Q: What does GLLB-SC give for TiSi2C3 (space group I-4m2, #119) (+2% equibiaxial strain in (001))?
A: The orientationally averaged effective hole mass (harmonic average) is 0.757 m_0.

Q: What does PBEsol+D3(BJ) give for NaN3 (space group R-3m, #166) (at a pressure of 7.5 GPa)?
A: The orientationally averaged effective hole mass (harmonic average) is 1.802 m_0.

Q: What does DFT (PBEsol) give for CaCdC2O6 (space group R-3, #148)?
A: The orientationally averaged effective hole mass (harmonic average) is 1.959 m_0, the G_H is 33.13 GPa, the Hill Young's modulus E_H is 88.62 GPa, the second-order elastic constant C11 is 169.7 GPa and the second-order elastic constant C12 is 81.65 GPa.

Task: estimate the DFT (PBE) result for Ba2ZrTiO6 (space group Pmm2, #25) ((001)-plane biaxial strain: -2.25%, cell clamped out of plane) (remark: doubtful).
Answer: orientationally averaged effective hole mass (harmonic average) 1.293 m_0 and strain energy E_s 18.42 meV per atom

Q: What does DFT (PBE) give for Rb2ScAgCl6 (space group P4/mmm, #123) (+3% strain along the [110] axis, no transverse cell relaxation)?
A: The orientationally averaged effective hole mass (harmonic average) is 0.840 m_0.

Task: estimate the DFT-LDA result for tetragonal PtS (remark: doubtful).
Answer: orientationally averaged effective hole mass (harmonic average) 0.328 m_0

Q: What does RPBE give for Lu6TaNbO14 (space group C2/m, #12)?
A: The orientationally averaged effective hole mass (harmonic average) is 2.922 m_0.

Task: estimate the DFT (PBEsol) result for BeMoO4 (space group F-43m) (remark: doubtful).
Answer: orientationally averaged effective hole mass (harmonic average) 2.405 m_0

Task: estimate the DFT (PBE) result for rock-salt CaS.
Answer: orientationally averaged effective hole mass (harmonic average) 0.502 m_0

Q: What does TPSS give for SnGe2O6 (space group C2) (+2.4% biaxial strain in the (001) plane)?
A: The orientationally averaged effective hole mass (harmonic average) is 4.590 m_0, the strain energy E_s is 1.893 meV per atom and the average in-plane stress (σ_xx + σ_yy)/2 (tensile > 0) is 1.009 GPa.

Task: estimate the revPBE result for Al2AsSb (space group P-4m2).
Answer: orientationally averaged effective hole mass (harmonic average) 0.202 m_0

Task: estimate the r2SCAN meta-GGA result for ScTaO4 (space group I4_1/a, #88) (+2.25% [110]/[001] shear strain).
Answer: orientationally averaged effective hole mass (harmonic average) 1.773 m_0, strain energy E_s 0.236 meV per atom and shear stress σ_s 0.282 GPa

Task: estimate the DFT (PBE) result for Cs2LiPb3I9 (space group P-3m1).
Answer: orientationally averaged effective hole mass (harmonic average) 0.171 m_0

Q: What does DFT (PBEsol) give for KICl2 (space group R-3m)?
A: The orientationally averaged effective hole mass (harmonic average) is 1.267 m_0, the G_H is 3.56 GPa, the Hill Young's modulus E_H is 9.66 GPa, the second-order elastic constant C11 is 18.08 GPa and the second-order elastic constant C12 is 13.63 GPa.

Q: What does DFT (PBE) give for Li2O (space group Fm-3m) (-1% biaxial strain in the (001) plane)?
A: The orientationally averaged effective hole mass (harmonic average) is 1.326 m_0, the strain energy E_s is 1.091 meV per atom and the average in-plane stress (σ_xx + σ_yy)/2 (tensile > 0) is -2.079 GPa.

Q: What does DFT (PBEsol) give for antifluorite Li2Se (space group Fm-3m, #225) ((001)-plane biaxial strain: +1.5%, cell clamped out of plane)?
A: The orientationally averaged effective hole mass (harmonic average) is 0.567 m_0, the strain energy E_s is 2.028 meV per atom and the average in-plane stress (σ_xx + σ_yy)/2 (tensile > 0) is 1.235 GPa.

Q: What does DFT (PBE) give for InF3 (space group Pm-3m, #221) (remark: doubtful)?
A: The orientationally averaged effective hole mass (harmonic average) is 3.160 m_0.

Q: What does DFT-LDA give for Li2CN2 (space group I4/mmm, #139) (-1.5% equibiaxial strain in (001))?
A: The orientationally averaged effective hole mass (harmonic average) is 1.030 m_0, the strain energy E_s is 1.463 meV per atom and the average in-plane stress (σ_xx + σ_yy)/2 (tensile > 0) is -1.173 GPa.

Q: What does r2SCAN meta-GGA give for SbFeO3 (space group R3m, #160) (uniaxial strain ∥ [0001]: -1.5%)?
A: The orientationally averaged effective hole mass (harmonic average) is 1.446 m_0, the maximum site-projected spin moment is 3.969 μ_B, the strain energy E_s is 1.298 meV per atom and the uniaxial stress (tension positive) is -1.847 GPa.

Task: estimate the WC result for wurtzite BP (space group P6_3mc, #186) (at a pressure of 8 GPa).
Answer: orientationally averaged effective hole mass (harmonic average) 0.370 m_0

Task: estimate the DFT (PBE) result for Sc3CuS3Te2 (space group P-62m, #189).
Answer: orientationally averaged effective hole mass (harmonic average) 0.581 m_0, G_H 4.10 GPa, Hill Young's modulus E_H 11.91 GPa, second-order elastic constant C11 59.01 GPa, second-order elastic constant C12 47.90 GPa and second-order elastic constant C13 25.96 GPa

Task: estimate the vdW-DF-C09 result for MgTe (space group Cmc2_1, #36).
Answer: orientationally averaged effective hole mass (harmonic average) 0.460 m_0

Task: estimate the DFT (PBEsol) result for ordered Mg0.5Zn0.5O (space group C2/m, #12) (constrained to the MgMnO2 lattice).
Answer: orientationally averaged effective hole mass (harmonic average) 1.113 m_0

Task: estimate the DFT (PBEsol) result for 3C-SiC (at a pressure of 3 GPa).
Answer: orientationally averaged effective hole mass (harmonic average) 0.496 m_0
When SiC (3C, F-43m) at ambient pressure is measured, the hole mass is 0.45 m_e.

Task: estimate the DFT-LDA result for Li8TeO3 (space group Pm-3m, #221) (remark: doubtful).
Answer: orientationally averaged effective hole mass (harmonic average) 1.053 m_0

Task: estimate the rVV10 result for Sn4Ge4Te9S3 (space group P1, #1) (remark: doubtful: the gap is so narrow that the bands may be inverted).
Answer: orientationally averaged effective hole mass (harmonic average) 0.667 m_0

Q: What does DFT (PBE) give for InBPSb (space group R3m, #160) (+1.5% equibiaxial strain in (0001))?
A: The orientationally averaged effective hole mass (harmonic average) is 0.149 m_0.

Q: What does DFT (PBEsol) give for calcite-type ZnCO3?
A: The orientationally averaged effective hole mass (harmonic average) is 1.658 m_0.

Q: What does DFT (PBE) give for Na4TeO5 (space group P-1, #2) (remark: doubtful)?
A: The orientationally averaged effective hole mass (harmonic average) is 7.967 m_0.

Task: estimate the DFT (PBEsol) result for rock-salt SrTe (-1.2% equibiaxial strain in (110)).
Answer: orientationally averaged effective hole mass (harmonic average) 0.323 m_0, G_H 22.58 GPa, Hill Young's modulus E_H 56.58 GPa, strain energy E_s 2.388 meV per atom and average in-plane stress (σ_xx + σ_yy)/2 (tensile > 0) -0.881 GPa

Q: What does r2SCAN+D3(BJ) give for Mo4S4SeTe3 (space group Pm, #6) (-0.5% equibiaxial strain in (001))?
A: The orientationally averaged effective hole mass (harmonic average) is 1.280 m_0, the strain energy E_s is 0.751 meV per atom and the average in-plane stress (σ_xx + σ_yy)/2 (tensile > 0) is -1.030 GPa.

Task: estimate the revPBE result for rock-salt BaTe (space group Fm-3m) (+2% biaxial strain in the (001) plane).
Answer: orientationally averaged effective hole mass (harmonic average) 0.297 m_0